LuCu6ScIn4O12 in P-31m, temperature: 300, grain: 50; Boltzmann equation in PET-MAD, on a structure that the potential relaxed and DFT didn't; mean phonon thermal conductivity κ_ph at 300 K and 50 nm grain size from the Boltzmann transport equation with a machine-learned interatomic potential: 4.59 W/mK